formula & symmetry & functional & volume of the unit cell [Å³] & number of atoms in the cell \\
\hline
cerium tritelluride & Cmcm & rVV10 & 524.3 & 16 \\